Crystal & Space group & Functional & Result \\
\hline
Na2ZnSiO4 & C2221 & r2SCAN & volume of the unit cell (32 atoms) 403.9 Å³ \\
FePtInO$_{5}$ (iron platinum indium oxide) & P2/m & r2SCAN+U & volume of the unit cell 398.7 Å³; number of formula units Z 4 \\
SnGe$_{2}$Pb$_{2}$ & Imm2 & PET-MAD-S 1.6 (machine-learned potential) & volume of the unit cell 651.8 Å³; number of atoms in the cell 20; volume per atom 32.59 Å³ \\
Y2TiAlN4 & P-42m & PET-MAD-S 1.6 (machine-learned potential) & volume of the unit cell (8 atoms) 115.0 Å³ \\
SrTiO$_{3}$ (strontium titanium oxide) & P4mm & PBE & volume of the unit cell (5 atoms) 62.02 Å³ \\
CdPbSSe & R3m & SevenNet-0 (machine-learned potential) & volume of the unit cell (hexagonal axes) 302.4 Å³; number of atoms in the cell 12 \\
La12Co6Tl & Im-3 & r2SCAN & volume of the unit cell (Z = 2) 1061 Å³ \\
Rh-Cu compound RhCu$_{2}$ & P$\bar{6}$2m & PBEsol & volume of the unit cell 112.4 Å³; number of atoms in the cell 9 \\
Tm2Zr5Nb & Amm2 & r2SCAN & volume of the unit cell (Z = 2) 383.7 Å³ \\
Lu$_{2}$GaAlO$_{6}$ (lutetium gallium aluminum oxide) & C2/m & SevenNet-0 (machine-learned potential) & volume of the unit cell 224.0 Å³; number of formula units Z 2; volume per atom 11.20 Å³ \\
NiTa2O6 & P42/mnm & r2SCAN+U+rVV10 & volume of the unit cell 202.3 Å³; number of atoms in the cell 18 \\
V-Pd-Cu compound V$_{2}$PdCu & P4/mmm & PBEsol & volume of the unit cell (Z = 1) 51.72 Å³; volume per atom 12.93 Å³ \\
rock-salt YSb & Fm$\bar{3}$m & PBEsol & volume of the unit cell 229.2 Å³; number of formula units Z 4 \\
Al$_{2}$Ga$_{2}$PAs$_{3}$ & Pm & LDA & volume of the unit cell 174.1 Å³; number of formula units Z 1 \\
β-Ta$_{2}$H & - & PET-OMAD-S (machine-learned potential) & volume of the unit cell (6 atoms) 76.00 Å³ \\
LiCuF2 & R-3m & r2SCAN & volume of the unit cell (hexagonal axes) 124.3 Å³; number of atoms in the cell 12 \\
CuPt-ordered InGaP$_{2}$ & - & PET-OMAD-S (machine-learned potential) & volume of the unit cell (hexagonal axes) 273.0 Å³; number of formula units Z 3 \\
C$_{6}$H$_{4}$Te$_{4}$ & P2$_{1}$/c & rVV10 & volume of the unit cell (Z = 4) 1033 Å³; volume per atom 18.45 Å³ \\
Mg2Cu & Fddd & PET-OMat-S (machine-learned potential) & volume of the unit cell 865.1 Å³; number of formula units Z 16; volume per atom 18.02 Å³ \\
HgTe (mercury telluride) & Pa$\bar{3}$ & PBE & volume of the unit cell (Z = 8) 534.1 Å³ \\
Sr2TmRuO6 & P21/c & r2SCAN & volume of the unit cell (20 atoms) 267.8 Å³; volume per atom 13.39 Å³ \\
Y-Sc-Cu compound YScCu & I4mm & LAK & volume of the unit cell 141.8 Å³; number of formula units Z 2 \\
NaAlPo$_{2}$ & I4/mcm & r2SCAN+rVV10 & volume of the unit cell (Z = 4) 495.2 Å³ \\
MgZn$_{3}$O$_{4}$ (magnesium zinc oxide) & P$\bar{4}$3m & HISS & volume of the unit cell 93.53 Å³; number of formula units Z 1 \\